Simulation summary

Ag2ZnSiSe3S in Cm, No. 8, temperature: 300
functional: PBEsol
κL in the highest-conductivity direction (BTE, PBEsol, 300 K): 0.81 W m⁻¹ K⁻¹
orientation-averaged κph at room temperature with all elements monoisotopic, from PBEsol Boltzmann transport: 0.71 W m⁻¹ K⁻¹
proportion of heat-carrying phonon scattering caused by 4-phonon interactions at room temperature (Peierls-Boltzmann equation, DFT-PBEsol): 25.5 %
phonon mean free path at 50% cumulative lattice thermal conductivity at room temperature (BTE, PBEsol): 4.6 nm
lattice thermal conductivity along the a axis at room temperature from the Boltzmann transport equation with the PBEsol functional: 0.81 W m⁻¹ K⁻¹
BTE-calculated LTC parallel to the b axis at room temperature using the PBEsol functional: 0.75 W m⁻¹ K⁻¹